Calculated properties

| compound | symmetry | case | functional | remark | result |
|---|---|---|---|---|---|
| NaLiSe | P4₂/mmc, No. 131 | - | HSE06 | - | mass per unit volume 2.680 g/cc; mean NN distance 2.798 Å; a 4.572 Å; c 6.456 Å; avg. NN distance at the Se site (8 neighbors) 2.798 Å |
| BeZn3TeS3 | Ima2 | - | HSE06 | - | theoretical bandgap 1.90 eV |
| monoclinic ZrO₂ | P2₁/c, No. 14 | Ca_Zr–Al_Zr complex | HSE06 | shallow levels aren't counted | minimum stable charge -3 e |
| CaTi2Ir3 | P4/mmm | - | MS1 | - | DOS within ~0.2 eV of E_F 0.492 states/eV per atom |
| RbMgAgTe₂ | I4̄m2, No. 119 | - | SOGGA | - | average volume per atom 30.3 A^3/atom |
| InSiO₃ | P3̄1m, No. 162 | v_O | r2SCAN with HSE06 band edges | - | unpaired electron count at charge +2 0.00; unpaired electron count at charge +1 1; unpaired electron count at charge 0 0.00 |
| Rb₂S₂ | P6̄2m, No. 189 | 300 K | r2SCAN+rVV10 | - | intragranular κ_lat along the a axis (grain size 100 nm) 0.95 W/(m K); lattice thermal conductivity along the b axis within a single 100 nm grain 0.95 W/(m K); lattice thermal conductivity along the c axis within a single 100 nm grain 0.81 W/(m K) |
| TaMnNiPt | Pmmm, No. 47 | - | r2SCAN+SOC | - | orbital moment μ_L of Ta for spins parallel to the a axis -0.053 μ_B; orbital magnetic moment of tantalum with spins along the b axis -0.043 μ_B |
| AgAsS | Pnma | (100) surface | r2SCAN+rVV10 | - | surface energy per unit area 0.43 J/m2 |
| InAl₄P₄As | R3m, No. 160 | +2% uniaxial deformation along [11̄00], cell otherwise fixed | optB86b-vdW | - | theoretical bandgap 1.24 eV |
| C₂₀H₁₄Cl₂ | P2₁/c, No. 14 | - | r2SCAN+rVV10 shifted to the HSE06 gap | - | long-wavelength limit of the optical refractive index n_∞ 1.97; optical permittivity ε_opt 3.88; optical constant n at 589 nm 2.10; optical birefringence (λ → ∞) 0.446; 589 nm birefringence 0.546; Abbe number V_d 8.8 |
| La₃NpP₂N₈ | P3̄m1, No. 164 | - | r2SCAN | - | n-type DOS effective mass 7.4 m_0; CB effective density of states at 300 K 5.1e+20 cm^-3; energy separation to the next conduction band of the same spin 0.11 eV; hole effective mass m_h* 0.73 m_0; m_dh* 1.2 m_0; hole effective density of states (Nv) at 300 K 3.5e+19 cm^-3 |
| Fe3PdSb8 | P2/m | - | r2SCAN | - | incompressibility 84 GPa |
| Y3PtGa3Si2 | P-62m | - | r2SCAN | - | n(Y 4d) per atom summed over filled states 2.2; barycentre of the filled part of the Y 4d band referenced to the Fermi energy -3.00 eV; n(Pt 5d) per atom summed over filled states 8.9; barycentre of the filled part of the Pt 5d band referenced to the Fermi energy -4.29 eV; n(Ga 4s) per atom summed over filled states 1.1; barycentre of the filled part of the Ga 4s band referenced to the Fermi energy -7.36 eV |
| Nb2VS6 | C2/m | - | r2SCAN+rVV10 | - | mass per unit volume 3.98 g/cc |
| CaAl₂As₂O₇ | R32, No. 155 | - | r2SCAN | - | hole Fröhlich mass 8.8 m_0; Fröhlich effective mass for electrons 1.8 m_0 |